According to r2SCAN+rVV10, MgCuSn₂As₄ [#82] has a field gradient Vzz (Mg) of -0.13 ×10²¹ V/m², a field gradient's asymmetry (Mg) of 0.00, a quadrupole coupling size (Mg) of 0.635 MHz, a highest NQR line (Mg) of 0.190 MHz, a field gradient Vzz (Cu) of 0.68 ×10²¹ V/m² and a field gradient's asymmetry (Cu) of 0.00.
At the r2SCAN+rVV10 shifted to the HSE06 gap level, Rb₂SnBr₅Cl [#107] shows a refractive index at 589 nm (across c) of 1.94 and a refractive index at 589 nm (along c) of 1.90.
According to r2SCAN+rVV10 with HSE06 band edges, a Sn-on-Mg antisite defect (SnMg) in Mg₂SnSiAs₄ [#82] (site 2a at 0 0 0) has an emission width at 300 K (hole capture at charge +1) of 0.25 eV.
According to r²SCAN, WMoP₂As₂ [#8] (+0.75% biaxial strain in the (010) plane) has a density of states within about 0.2 eV of the Fermi level of 0.159 states/eV per atom, an energy relative to the unstrained cell of 1.882 meV/atom and a mean in-plane stress, positive in tension of 2.677 GPa.
According to r²SCAN, MgVIr₂ [#123] has a states at the Fermi level of 0.58 per eV per atom.
According to r²SCAN, Ti₅ZnGa₄ [#123] has a states at the Fermi level of 0.51 per eV per atom.
According to r2SCANh, InAs [Cmc21] has a calculated band gap of 0.58 eV. When InAs (zinc blende, F-43m) is measured, the band gap is 0.36 eV.
According to r²SCAN, glassy zirconium-tungsten-nitrogen (50 at.% Zr, 10 at.% W and 40 at.% N) (remark: a learned potential made the glass; some cells are partly ordered; this method failed its lab check) has a total thermal conductivity (600 K) of 5.74 W/(m K).
At the r2SCAN+rVV10 level, α-SnO [P4/nmm] shows a rms displacement along one axis at 298 K (Sn) of 0.102 Å and a rms displacement along one axis at 298 K (O) of 0.111 Å.
At the HSE06+D3 level, SiCl₂F₃At [#64] (at 0.5 GPa) (remark: doubtful: the cell isn't fully relaxed) shows a mean electron effective mass of 1.19 electron masses.
According to HSE06, scandium disilicide [#191] has a density of states within about 0.2 eV of the Fermi level of 0.550 states/eV per atom and a mean Fermi velocity of 6.756 10⁵ m/s.
According to r2SCAN+U and HSE06, NbV₃O₈ [#8] has an elastic constant (C44) of 50.6 GPa, an elastic constant (C55) of 47.3 GPa, an elastic constant (C66) of 39.0 GPa, an elastic constant (C15) of -1.3 GPa, an elastic constant (C25) of -3.7 GPa and an elastic constant (C35) of 5.0 GPa.
At the r2SCAN+U level, Cu₅O₂(SeO₃)₂Cl₂ [#14] shows an electrons per atom (filled shells, Cu 3d) of 9.2, a band centre from the valence band top (filled shells, Cu 3d) of -3.45 eV, an electrons per atom (filled shells, Se 4p) of 2.1, a band centre from the valence band top (filled shells, Se 4p) of -5.35 eV, an electrons per atom (filled shells, Cl 3p) of 5.6 and a band centre from the valence band top (filled shells, Cl 3p) of -2.24 eV.
According to r2SCAN+rVV10, PbGe3Se4 [Pm-3m] has a shear modulus of 41 GPa and a Young's modulus of 101 GPa.
At the r2SCAN+U level, Cd₂MnSbO₆ [#12] shows a sizes of spin moments (with spin-orbit coupling, Mn) of 3.37 μB.
According to r2SCAN with HSE06 band edges, Sb on Te's site in BaTe4O9 [C2/c] (site 8f at 0.2 0.02 0.45, in the growth that favours it most) (remark: further charges may be stable) has a formation energy with Fermi level at valence band top (charge +1) of -0.07 eV and a formation energy with Fermi level at valence band top (charge -1) of 2.89 eV.